tetragonal YRu₂Ge₂ (space group I4/mmm) by DFT-r2SCAN -> energy above hull (E_hull) 0.0 meV/atom, cohesive energy of the solid 5.60 eV per atom, total density of states (TDOS) at EF 0.44 per eV per atom, unrenormalized Sommerfeld coefficient γ0 5.15 mJ/(mol K²), volumetric mass density 8.21 g cm⁻³
orthorhombic BaLaAgSi₃ (space group Fmmm) by DFT-r2SCAN -> energy above hull (E_hull) 26 meV/atom, cohesive energy of the solid 4.41 eV per atom, total density of states (TDOS) at EF 0.56 per eV per atom, unrenormalized Sommerfeld coefficient γ0 7.92 mJ/(mol K²), volumetric mass density 5.30 g cm⁻³
rhombohedral Co₂NiPdAl₄ (space group R3̄m) by DFT-r2SCAN -> energy above hull (E_hull) 35 meV/atom, cohesive energy of the solid 4.71 eV per atom, total density of states (TDOS) at EF 0.21 per eV per atom, unrenormalized Sommerfeld coefficient γ0 3.92 mJ/(mol K²), volumetric mass density 6.55 g cm⁻³
cubic Ti (space group Fm3̄m) by DFT-r2SCAN -> energy above hull (E_hull) 92 meV/atom, cohesive energy of the solid 4.60 eV per atom, total density of states (TDOS) at EF 1.43 per eV per atom, unrenormalized Sommerfeld coefficient γ0 3.36 mJ/(mol K²), volumetric mass density 4.55 g cm⁻³ [expt.: Ti (P63/mmc): cohesive energy = 112.5 kcal/mol (enthalpy of sublimation); Ti (hcp, P63/mmc): Sommerfeld coefficient = 3.35 mJ/(mol K²) (specific heat); Ti (hexagonal, P63/mmc): density = 4.54 g/cm³]
Y3PdCu2Al3 (space group P-62m) by DFT-r2SCAN -> energy above hull (E_hull) 21 meV/atom, cohesive energy of the solid 4.50 eV per atom, total density of states (TDOS) at EF 0.76 per eV per atom, unrenormalized Sommerfeld coefficient γ0 16.11 mJ/(mol K²), volumetric mass density 5.52 g cm⁻³
monoclinic Rb₃Mo₁₀O₃₀ (space group C2/m) by r²SCAN+U -> energy above hull (E_hull) 3 meV/atom, total density of states (TDOS) at EF 0.013 per eV per atom, unrenormalized Sommerfeld coefficient γ0 1.3 mJ/(mol K²), volumetric mass density 4.43 g cm⁻³
monoclinic Zr₅TiCo₆ (space group C2/m) by DFT-r2SCAN -> energy above hull (E_hull) 70 meV/atom, cohesive energy of the solid 5.39 eV per atom, total density of states (TDOS) at EF 0.49 per eV per atom, unrenormalized Sommerfeld coefficient γ0 13.8 mJ/(mol K²), volumetric mass density 7.52 g cm⁻³
orthorhombic IrPdGe₂ (space group Pmn2₁) by DFT-r2SCAN -> energy above hull (E_hull) 0.0 meV/atom, cohesive energy of the solid 5.16 eV per atom, total density of states (TDOS) at EF 0.15 per eV per atom, unrenormalized Sommerfeld coefficient γ0 1.44 mJ/(mol K²), volumetric mass density 11.68 g cm⁻³, DFT+SOC formation energy -0.399 eV per atom
monoclinic BaLa₃In₂ (space group Pm) by DFT-r2SCAN -> energy above hull (E_hull) 33 meV/atom, cohesive energy of the solid 3.56 eV per atom, total density of states (TDOS) at EF 0.58 per eV per atom, unrenormalized Sommerfeld coefficient γ0 8.16 mJ/(mol K²), volumetric mass density 6.20 g cm⁻³
orthorhombic TaV₃W₄ (space group Pmmm) by DFT-r2SCAN -> energy above hull (E_hull) 68 meV/atom, cohesive energy of the solid 6.78 eV per atom, total density of states (TDOS) at EF 0.78 per eV per atom, unrenormalized Sommerfeld coefficient γ0 14.72 mJ/(mol K²), volumetric mass density 14.74 g cm⁻³, DFT+SOC formation energy -0.044 eV per atom
YIrIn4Ga (space group P4/mmm) by DFT-r2SCAN -> energy above hull (E_hull) 58 meV/atom, cohesive energy of the solid 3.84 eV per atom, total density of states (TDOS) at EF 0.32 per eV per atom, unrenormalized Sommerfeld coefficient γ0 5.25 mJ/(mol K²), volumetric mass density 8.71 g cm⁻³, DFT+SOC formation energy -0.460 eV per atom
monoclinic Ti₄Rh₂Pd₃ (space group C2/m) by DFT-r2SCAN -> energy above hull (E_hull) 66 meV/atom, cohesive energy of the solid 5.30 eV per atom, total density of states (TDOS) at EF 0.79 per eV per atom, unrenormalized Sommerfeld coefficient γ0 16.83 mJ/(mol K²), volumetric mass density 8.77 g cm⁻³
1T-PdS2 (space group P-3m1) by r²SCAN+rVV10 -> energy above hull (E_hull) 93 meV/atom, cohesive energy of the solid 3.78 eV per atom, total density of states (TDOS) at EF 0.27 per eV per atom, unrenormalized Sommerfeld coefficient γ0 1.89 mJ/(mol K²), volumetric mass density 5.38 g cm⁻³ [expt.: PdS2 (Pbca): density = 4.75 g/cm³]
hexagonal Hf₂FeAs₂ (space group P6₃/mmc) by DFT-r2SCAN -> energy above hull (E_hull) 174 meV/atom, cohesive energy of the solid 5.37 eV per atom, total density of states (TDOS) at EF 0.49 per eV per atom, unrenormalized Sommerfeld coefficient γ0 5.80 mJ/(mol K²), volumetric mass density 10.93 g cm⁻³, DFT+SOC formation energy -0.745 eV per atom
tetragonal ZnGa₅ (space group P4/mmm) by DFT-r2SCAN -> energy above hull (E_hull) 128 meV/atom, cohesive energy of the solid 2.48 eV per atom, total density of states (TDOS) at EF 0.32 per eV per atom, unrenormalized Sommerfeld coefficient γ0 4.50 mJ/(mol K²), volumetric mass density 6.67 g cm⁻³
tetragonal La₂Ni₄GaSb₃ (space group P4̄m2) by DFT-r2SCAN -> energy above hull (E_hull) 26 meV/atom, cohesive energy of the solid 4.45 eV per atom, total density of states (TDOS) at EF 0.47 per eV per atom, unrenormalized Sommerfeld coefficient γ0 11.1 mJ/(mol K²), volumetric mass density 8.13 g cm⁻³, DFT+SOC formation energy -0.751 eV per atom